Calculated properties

hexagonal close-packed Os(0001) on tetragonal MoO2(100), lattice match 3 was studied in r²SCAN+rVV10, where its W_sep equals 2.46 J/m^2, its shortest nearest-neighbor distance across the interface equals 2.01 Å and its contact potential equals -0.904 eV. cubic PtSn2(111) on cubic HfN(100) was studied in r²SCAN+rVV10, where its W_sep equals 1.53 J/m^2, its shortest nearest-neighbor distance across the interface equals 2.97 Å and its contact potential equals 2.15 eV. Within r²SCAN+rVV10, Cu(111) on a SrVO3(110) substrate is found to have a W_sep of 1.04 J/m^2, a work of adhesion (capped at twice the metal surface energy) of 1.04 J/m^2, an equilibrium wetting angle θeq of 116 ° and a separation between the metal and substrate slabs of 1.55 Å. HfO2(010) [Pbca] on orthorhombic SrCaSi(001) was studied in r²SCAN+rVV10, where its W_sep equals 1.34 J/m^2, its shortest nearest-neighbor distance across the interface equals 2.25 Å and its potential step due to the interface dipole equals 1.44 eV. monoclinic YNbO4(22-1) on monoclinic SrGeO3(10-1) was studied in r²SCAN+rVV10, where its W_sep equals 1.12 J/m^2, its shortest nearest-neighbor distance across the interface equals 2.00 Å and its potential step due to the interface dipole equals 0.531 eV. tetragonal TiAl3(101) on B1 LaBi(100) was studied in r²SCAN+rVV10, where its W_sep equals 1.54 J/m^2, its shortest nearest-neighbor distance across the interface equals 2.66 Å and its contact potential equals 0.636 eV. face-centered cubic Pt(111) on tetragonal NbO2(101) was studied in r²SCAN+rVV10 (remark: this method failed a lab check: work of separation), where its W_sep equals 2.11 J/m^2. Within r²SCAN+rVV10, cubic Mg2Si(110) on matlockite-type BaHCl(001) is found to have a W_sep of 0.626 J/m^2, a shortest nearest-neighbor distance across the interface of 2.59 Å and a potential step due to the interface dipole of 1.18 eV. Within r²SCAN+rVV10, tetragonal AlGaAs2(112) [zincblende (110)] on tetragonal CdSnP2(110), lattice match 3 is found to have a W_sep of 1.73 J/m^2, a distance between the closest film and substrate atoms of 2.34 Å and an interface dipole barrier of 0.03 eV. trigonal Si3N4(10-10) on hexagonal AgCoO2(10-14) was studied in r²SCAN+rVV10, where its W_sep equals 2.49 J/m^2, its shortest nearest-neighbor distance across the interface equals 1.64 Å and its potential step due to the interface dipole equals -0.0291 eV. Within r²SCAN+rVV10, orthorhombic GeF2(100) on trigonal MgI2(01-11) is found to have a W_sep of 0.18 J/m^2, a shortest nearest-neighbor distance across the interface of 1.98 Å and a potential step due to the interface dipole of -0.55 eV. Within r²SCAN+rVV10, orthorhombic Ca2Si(001) on M-LiTa3O8(110) is found to have a W_sep of 1.43 J/m^2 and a shortest nearest-neighbor distance across the interface of 2.24 Å. cubic YMg(110) on cubic LuMg(110) was studied in r²SCAN+rVV10, where its W_sep equals 2.39 J/m^2, its shortest nearest-neighbor distance across the interface equals 3.22 Å and its contact potential equals -0.103 eV. Within r²SCAN+rVV10, cubic YPt3(111) on MAX-phase Zr2InN(0001) is found to have a W_sep of 4.57 J/m^2, a shortest nearest-neighbor distance across the interface of 2.63 Å and a contact potential of -0.23 eV. hexagonal YCu5(10-10) on orthorhombic ZnSb(001) was studied in r²SCAN+rVV10 (remark: this method failed a lab check: work of separation), where its W_sep equals 1.72 J/m^2. Within r²SCAN+rVV10, rutile-type IrO2(110) on tetragonal MgF2(110) (remark: this method failed a lab check: work of separation) is found to have a W_sep of 2.25 J/m^2. hexagonal WN(10-12) on orthorhombic Gd3GaO6(110) was studied in r²SCAN+rVV10 (remark: this method failed a lab check: work of separation), where its W_sep equals 2.38 J/m^2. Within r²SCAN+rVV10, rhombohedral Ge4As2Te7(0001) on cubic CdS(111)A is found to have a W_sep of 0.397 J/m^2, a shortest nearest-neighbor distance across the interface of 3.15 Å and a potential step due to the interface dipole of -0.455 eV. α-V3S(100) on trigonal Te(10-10) was studied in r²SCAN+rVV10 (remark: this method failed a lab check: work of separation), where its W_sep equals 2.32 J/m^2. Within r²SCAN+rVV10, cubic CdS(110) on hexagonal InN(11-20) is found to have a W_sep of 0.90 J/m^2, a shortest nearest-neighbor distance across the interface of 2.20 Å and a potential step due to the interface dipole of 0.46 eV. Within r²SCAN+rVV10, rhombohedral SnSb2Te4(0001) on α-CaF2(111) is found to have a W_sep of 0.208 J/m^2, a shortest nearest-neighbor distance across the interface of 3.25 Å and a potential step due to the interface dipole of 0.0320 eV. Within r²SCAN+rVV10, hexagonal TaB2(0001) on hexagonal GaN(0001)A, lattice match 2 (remark: this method failed a lab check: work of separation) is found to have a W_sep of 4.65 J/m^2. Within r²SCAN+rVV10, Pnma BeAl2O4(100) on P21/c Pb2O3(10-1) is found to have a W_sep of 1.78 J/m^2, a shortest nearest-neighbor distance across the interface of 1.78 Å and a potential step due to the interface dipole of 0.53 eV. hexagonal NbSe2(0001) on monoclinic As2Te3(100) was studied in r²SCAN+rVV10 (remark: this method failed a lab check: work of separation), where its W_sep equals 0.256 J/m^2. P63/mmc Os(0001) on P42/nmc ZrO2(101) was studied in r²SCAN+rVV10 (remark: this method failed a lab check: work of separation), where its W_sep equals 1.58 J/m^2. Within r²SCAN+rVV10, cubic Pd13Te3(111) on CaCu5-type ThIr5(0001) is found to have a W_sep of 3.91 J/m^2, a shortest nearest-neighbor distance across the interface of 2.63 Å and a contact potential of -0.809 eV. tetragonal TaO2(110) on cubic BAs(111)A, lattice match 3 was studied in r²SCAN+rVV10 (remark: this method failed a lab check: work of separation), where its W_sep equals 1.70 J/m^2. orthorhombic LiC(011) on tetragonal Ba3SiO5(001) was studied in r²SCAN+rVV10, where its W_sep equals 0.531 J/m^2, its shortest nearest-neighbor distance across the interface equals 1.81 Å and its potential step due to the interface dipole equals 0.845 eV. Within r²SCAN+rVV10, trigonal Ti2O(0001) on trigonal Te(10-10) (remark: this method failed a lab check: work of separation) is found to have a W_sep of 3.20 J/m^2. cubic YB6(110) on tetragonal Dy2O2Te(103) was studied in r²SCAN+rVV10 (remark: this method failed a lab check: work of separation), where its W_sep equals 1.40 J/m^2. Within r²SCAN+rVV10, Cr(110) on a BaWO4(101) substrate (remark: this method failed a lab check: a work of adhesion's change between two substrates) is found to have a W_sep of 0.740 J/m^2, a work of adhesion (capped at twice the metal surface energy) of 0.742 J/m^2 and an equilibrium wetting angle θeq of 140 °. Within r²SCAN+rVV10, cubic BaO(100) on cubic NaCl(100) is found to have a W_sep of 0.571 J/m^2, a shortest nearest-neighbor distance across the interface of 2.78 Å and a potential step due to the interface dipole of -1.36 eV.